Simulation summary

Formula  Method  Remark  Inverse interface capacitance with frozen ions [m²/F]  Added equivalent oxide thickness with frozen ions [Å]
cubic Pt(111) with a trigonal SiO<sub>2</sub>(10-10) overlayer  r²SCAN+rVV10  an idealized interface; this method failed its lab check  -3.4  -1.2
cubic CoSi<sub>2</sub>(111) with a tetragonal TeO<sub>2</sub>(110) overlayer, which rearranged  r²SCAN+rVV10  an idealized interface; this method failed its lab check  2.5  0.9
cubic Ag(100) with a tetragonal MgF<sub>2</sub>(100) overlayer  r²SCAN+rVV10  an idealized interface; this method failed its lab check  4.4  1.5